{"compound": "monoclinic Ag7AuIn2Sb", "space_group": "Cm, monoclinic", "method": "r2SCAN+SOC", "density of states within about 0.4 eV of the Fermi energy [states/eV per atom]": 0.287}
{"compound": "monoclinic SrCa2VF8", "space_group": "P2/m, monoclinic", "method": "DFT-HSE06", "computed E_g^dir [eV]": 3.62}
{"compound": "HfO2 (010) (Pbca)/Ca2Al2O5 (010)", "method": "r2SCAN+rVV10", "ideal work of separation (W_sep) [J/m^2]": 2.80, "minimum interfacial distance [Å]": 1.76, "interface dipole (ID) [eV]": 0.994}
{"compound": "monoclinic Sc2InAlN4", "space_group": "Pm, monoclinic", "method": "DFT-r2SCAN", "frequency of the lowest Γ-point optical mode (negative values denote imaginary frequencies) [cm-1]": 118.6, "mean high-frequency relative permittivity": 5.880, "zero-frequency electronic refractive index (directional average)": 2.425}
{"compound": "tetragonal Ga2AlP2N", "space_group": "I-4m2, tetragonal", "method": "DFT-r2SCAN", "hole eff. mass (directional harmonic avg.) [m_0]": 0.302}
{"compound": "tetragonal AgGaSnS4", "space_group": "I-4, tetragonal", "method": "r2SCAN+rVV10 and r2SCAN", "electron–LO-phonon coupling constant α_e": 0.584, "binding energy of the electron polaron [meV]": 18, "effective mass of the electron polaron [m_0]": 0.28, "averaged LO-phonon energy E_LO [meV]": 31}
{"compound": "tetragonal Ca2GaSn2", "space_group": "P4/mbm, tetragonal", "method": "DFT-r2SCAN", "Ca 3d contribution to N(E_F) in states per eV per Ca atom": 0.37, "Ga 4s contribution to N(E_F) in states per eV per Ga atom": 0.16, "Ga 4p contribution to N(E_F) in states per eV per Ga atom": 0.38, "Sn 5s contribution to N(E_F) in states per eV per Sn atom": 0.047, "Sn 5p contribution to N(E_F) in states per eV per Sn atom": 0.35}
{"compound": "Ba2Sr2Ti2Se7S", "space_group": "P1", "method": "MACE-MPA-0 (machine-learned potential)", "speed of sound (shear waves, polycrystal) [km s⁻¹]": 1.600, "Θ_D (elastic) [K]": 168.2}
{"compound": "In3GaTe4", "system": "2D sheet, uniaxial strain of -1.5% parallel to the shortest primitive vector", "method": "PET-OMAD-S (machine-learned potential)", "E_strain [meV per atom]": 1.168, "uniaxial stress (tension positive) [N/m]": -0.645}
{"compound": "orthorhombic EuAu3", "space_group": "Cmcm, orthorhombic", "method": "DFT-r2SCAN", "E_form [eV atom⁻¹]": -0.68}
{"compound": "monoclinic AsTeSe", "space_group": "C2/m, monoclinic", "system": "conduction electrons", "method": "r2SCAN + spin-orbit coupling", "remark": "The undoped crystal's own electrons and holes change the coefficient by 10 μV/K or more up to 10¹⁸ per cm³ at 300 K, up to 10¹⁹ at 600 K and up to 10²⁰ at 900 K, and the second set's often at heavier doping and lower temperature too. Those values, of which some even have their sign reversed, hang on the gap, and on giving electrons and holes the same relaxation time. r2SCAN usually makes a gap too narrow. HSE06 gives these bands a gap of 0.43 eV", "thermoelectric power (TEP) at 300 K with doping of 1e+18 per cubic centimetre [μV K⁻¹]": -359, "thermoelectric power (TEP) at 300 K with doping of 1e+19 per cubic centimetre [μV K⁻¹]": -216, "thermoelectric power (TEP) at 300 K with doping of 1e+20 per cubic centimetre [μV K⁻¹]": -132, "thermoelectric power (TEP) at 300 K with doping of 1e+21 per cubic centimetre [μV K⁻¹]": -51}
{"compound": "cubic Ra2HgSn", "space_group": "Fm-3m, cubic", "method": "DFT-HSE06", "computed E_g^dir [eV]": 0.80, "computed energy gap including spin-orbit interaction [eV]": 0.30, "computed smallest direct gap including spin–orbit coupling (SOC) [eV]": 0.68}
{"compound": "monoclinic LiBa2ReN4", "space_group": "P21/m, monoclinic", "method": "DFT-r2SCAN", "mean atoms-in-molecules (AIM) basin volume for Li [Å³]": 3.4, "mean atoms-in-molecules (AIM) basin volume for Ba [Å³]": 25.0, "mean atoms-in-molecules (AIM) basin volume for Re [Å³]": 12.5, "mean atoms-in-molecules (AIM) basin volume for N [Å³]": 18.1}
{"compound": "V2RuB2", "space_group": "P4/mbm", "system": "(211) surface", "method": "DFT-r2SCAN", "surface energy [J/m^2]": 3.02}
{"compound": "rhombohedral BaSr3I8", "space_group": "R-3m, rhombohedral", "method": "r2SCAN+rVV10", "Sr quadrupolar coupling constant C_Q (absolute value) [MHz]": 13.0, "position of the highest-frequency peak in the strontium NQR spectrum [MHz]": 2.15}
{"compound": "2D heterostructure PbO/PtTe2", "method": "HSE06 with r2SCAN's spin-orbit shift", "computed E_g(PtTe2) [eV]": 0.646, "computed E_g(PbO) [eV]": 3.56}
{"compound": "Sc4FeTe", "space_group": "C2/c", "method": "DFT-r2SCAN", "mass per unit volume [g/cm^3]": 4.57}
{"compound": "trigonal CaPdTeO6", "space_group": "P-31c, trigonal", "system": "calculated at 300 K", "method": "DFT-r2SCAN", "median free path ℓ of the phonons that carry heat [nm]": 42, "thermal-conductivity-weighted median phonon group velocity [km s⁻¹]": 3.0, "κ-weighted median phonon relaxation time [ps]": 13}
{"compound": "triclinic C14H14N4O6", "space_group": "P-1, triclinic", "method": "r2SCAN+rVV10", "mean atoms-in-molecules (AIM) basin volume for C [Å³]": 8.8, "mean atoms-in-molecules (AIM) basin volume for H [Å³]": 5.9, "mean atoms-in-molecules (AIM) basin volume for O [Å³]": 15.1, "mean atoms-in-molecules (AIM) basin volume for N [Å³]": 10.8}
{"compound": "trigonal Ti2ZrS3Se3", "space_group": "P3m1, trigonal", "system": "at 2 GPa", "method": "rVV10", "density of states within about 0.2 eV of the Fermi energy [states/eV per atom]": 0.258}
{"compound": "triclinic Rb7DyFe6O2(PO4)8", "space_group": "P-1, triclinic", "method": "DFT-HSE06", "remark": "4f moments left out", "magnitude of the largest Fe magnetic moment within atomic spheres [μ_B]": 4.03, "magnitude of the largest O magnetic moment within atomic spheres [μ_B]": 0.10}
{"compound": "monoclinic Y4PTeS2", "space_group": "P2/m, monoclinic", "method": "DFT-r2SCAN", "E_form [eV atom⁻¹]": -1.99}
{"compound": "monoclinic Sr2Ag4Zn", "space_group": "P21/m, monoclinic", "method": "DFT-r2SCAN", "Ag 4d orbital occupancy per atom": 9.9, "silver 4d band centre (filled states only, Fermi level at zero) [eV]": -5.00, "Zn 3d orbital occupancy per atom": 10, "zinc 3d band centre (filled states only, Fermi level at zero) [eV]": -7.34}
{"compound": "tetragonal SiGe4C3", "space_group": "I-42m, tetragonal", "system": "(100) in-plane biaxial strain of +4.5%", "method": "GFN1-xTB (tight binding)", "atomic volume [A^3/atom]": 15.8}